Simulation summary

B2CS (I-42d), at a temperature of 300 K by r²SCAN → cutoff frequency for 50% of the phonon heat transport in 100 nm grains 285 cm^-1, cutoff frequency for 90% of the phonon heat transport in 100 nm grains 492 cm^-1
CaRu2Al9 (P6/mmm) by r²SCAN → elastic shear modulus 69.0 GPa, modulus of elasticity in tension 165 GPa, negative ratio of transverse to axial strain 0.20, mass density 3.94 g cm⁻³, modulus of hydrostatic compression 82.3 GPa, Ranganathan–Ostoja-Starzewski anisotropy index 0.88
Rb2UF6 (rubidium hexafluorouranate(IV)) (Cmcm) by r²SCAN+U → formation enthalpy -3.64 eV/atom
MgScIr2Ga2, (11-20)-cut slab, thickness: approx. 9 Å by TM (remark: doubtful) → DOS near EF (about ±0.2 eV) 0.442 states/eV per atom
AuSnF6 (P-1) by r²SCAN+rVV10 → NN Sn–F separation 1.92 Å, NN Au–F separation 2.12 Å
La2FeC (Immm) by r²SCAN+rVV10 → average QTAIM charge of La 1.01 e, average QTAIM charge of Fe -0.28 e, average QTAIM charge of C -1.74 e
Hf4AsN4Br2 (R-3m), gap: HSE06, wavelength: 248, period: 100, width: 30, height: 150 by r²SCAN+rVV10, with independent particles → index of refraction of the film at 248 nm 2.90, film k at 248 nm 1.54
PtAg(110) surface (P4/nmm), 7.9 Å slab by HSE06 (remark: doubtful) → DOS near EF (about ±0.2 eV) 0.313 states/eV per atom
cubic tin dioxide (Pa-3), substitutional F on the O site by HSE06 → charge-state transition level (+/0) referenced to the VBM 2.57 eV, donor ionization energy (+/0) 0.00 eV
Cs2ZnSi (Cmcm), -2% (001) biaxial strain by PBEsol+D3(BJ) → reciprocal of the direction-averaged inverse hole effective mass 0.486 m_0
Cs2KPd3F12 (C2) by r²SCAN shifted to the HSE06 gap → computed absorption onset relative to the band gap 0.09 eV, E_onset (direct absorption, α = 10/μm) 2.43 eV, α_dir(589 nm) 0.00 per μm, theoretical maximum power conversion efficiency of a 0.5 μm thick solar cell from direct absorption 14.0 %
CaSnTeO6 (P-31c) by r²SCAN → E_above_hull 0.0 meV atom⁻¹, cohesive energy 4.69 eV/atom, mass density 5.25 g cm⁻³, heat of formation with spin-orbit effects included -1.940 eV/atom